| Crystal | Space group | Case | Functional | Remark | Result |
|---|---|---|---|---|---|
| orthorhombic Ba₂Pt₂SnSbGe₄ | No. 38 | - | HSE12s+SOC | - | cell volume per atom 23.3 Å³/atom |
| rhombohedral Co₃Al₄ | No. 166 | - | DFT (r2SCAN) | - | cell volume per atom 12.7 Å³/atom |
| monoclinic MnTeCl₆ | No. 12 | - | r2SCAN+U+rVV10 | - | E_form -0.97 eV atom⁻¹ |
| UIr2Ge2 | I4/mmm | +2% biaxial strain in the (001) plane | v2-sregTM | not the ground state | electronic density of states near the Fermi level (within about 0.2 eV) 1.352 states/eV per atom; spin polarization near the Fermi level 66.30 %; largest local spin magnetic moment μ_spin 2.233 Bohr magnetons |
| hexagonal Y₃Mg₃PdCuAl | No. 174 | - | DFT (r2SCAN) | - | E_form -0.42 eV atom⁻¹ |
| tetragonal NpPd₂Si₂ | No. 139 | +3.6% (110) biaxial strain | DFT (PBEsol) | not the ground state | electronic density of states near the Fermi level (within about 0.2 eV) 1.677 states/eV per atom; spin polarization near the Fermi level 69.00 %; energy relative to the unstrained structure 26.28 meV/atom; mean in-plane stress (negative in compression) 7.801 GPa |
| Mg2In6Ga | C2/m | - | DFT (r2SCAN) | - | elastic shear modulus 7.4 GPa; Young's modulus (Y) 21.0 GPa; transverse contraction ratio 0.42; density ρ 6.30 g/cm3; bulk modulus 45.7 GPa; elastic anisotropy (universal index) 1.1 |
| TiFe22B6 | Fm-3m | - | DFT (r2SCAN) | - | density of states at the Fermi level 0.49 per eV per atom |
| B4 ZnO | - | Si_{Zn}–V_{O} complex | hybrid DFT (HSE06) | - | E_b (energy cost of separating the pair) for Fermi level at the conduction band minimum -1.16 eV; E_b (energy cost of separating the pair) for neutral defects -1.16 eV |
| CdF2·2H2O | C2/m | - | hybrid DFT (HSE06) | - | calculated energy gap 5.90 eV |
| GaN(101̄0) [P6₃mc] with a NdGaO₃(110) [Pnma] overlayer | - | - | r2SCAN+rVV10 with HSE06 band edges | 4f levels left out | ΔE_v (NdGaO₃ relative to GaN) -1.47 eV; ΔE_c (NdGaO₃ relative to GaN) 1.01 eV |
| triclinic C₁₁H₁₁BrN₂O₂S | No. 2 | - | r2SCAN+rVV10 | - | 44 component of the elastic stiffness tensor in Voigt notation 6.4 GPa; 55 component of the elastic stiffness tensor in Voigt notation 4.6 GPa; 66 component of the elastic stiffness tensor in Voigt notation 10.8 GPa; 14 component of the elastic stiffness tensor in Voigt notation -0.8 GPa; 15 component of the elastic stiffness tensor in Voigt notation 0.3 GPa; 16 component of the elastic stiffness tensor in Voigt notation -7.6 GPa |